Simulation summary

GGA-PBEsol gives PbHfO3 (Pnma) a net magnetic moment of 0.00 μB per formula unit.

r²SCAN gives UMoB4 (Pbam) a net magnetic moment of 0.00 μB per formula unit.

r²SCAN predicts that NdMg5Ni (Cmcm) (remark: 4f moments left out) has a net magnetic moment of 0.00 μB per formula unit.

r²SCAN+rVV10 gives BeAs2O6 (C2/c) a net magnetic moment of 0.00 μB per formula unit.

TM gives UNiGa5 (P4/mmm) (remark: not the ground state; doubtful) a net magnetic moment of 1.68 μB per formula unit.

PBE+D2 predicts that Mn2SeTe (R3m) (remark: not the ground state) has a net magnetic moment of 9.88 μB per formula unit.

r²SCAN predicts that Y4Mg3Si2 (P2/m) has a net magnetic moment of 0.00 μB per formula unit.

LDA (VWN) gives NpO2 (Fm-3m) a net magnetic moment of 3.0 μB per formula unit.

r²SCAN predicts that Na3LiFe4O12 (R-3) has a net magnetic moment of 0.00 μB per formula unit.

GGA-PBEsol predicts that KBiO2 (C2/c) has a net magnetic moment of 0.00 μB per formula unit.

r²SCAN predicts that SrFe2Si2 (I4/mmm) has a net magnetic moment of 0.00 μB per formula unit.

r²SCAN gives WPO4N (Pmc2_1) a net magnetic moment of 0.00 μB per formula unit.

r²SCAN+U gives TiSiO4 (I41/a) a net magnetic moment of 0.00 μB per formula unit.

r²SCAN predicts that CsSrRh4Ge4 (P4/mmm) has a net magnetic moment of 0.00 μB per formula unit.

r²SCAN+U+rVV10 predicts that Sr2CoO2Br2 (I4/mmm) has a net magnetic moment of 0.00 μB per formula unit.

r²SCAN gives HoSe (I4/mmm) a net magnetic moment of 0.00 μB per formula unit.

revPBE predicts that Fe2CoPd (P4/mmm) (remark: another spin order may be lower) has a net magnetic moment of 7.74 μB per formula unit.

r²SCAN+rVV10 gives spinel HgIn2S4 a net magnetic moment of 0.00 μB per formula unit.

r²SCAN+U+rVV10 gives VMoF8 (C2/m) (remark: the magnetic order is undecided) a net magnetic moment of 3.0 μB per formula unit.

r²SCAN gives Sc3Rh4Cu (R-3m) a net magnetic moment of 0.00 μB per formula unit.

r²SCAN gives CoGaB (C2/m) a net magnetic moment of 0.00 μB per formula unit.

HSE06 gives Li2Mn(SO4)2 (P21/c) a net magnetic moment of 0.00 μB per formula unit.

r²SCAN gives Y6IrS4 (Cmcm) a net magnetic moment of 0.42 μB per formula unit.

r²SCAN+rVV10 gives NaB2F7 (P1) a net magnetic moment of 0.00 μB per formula unit.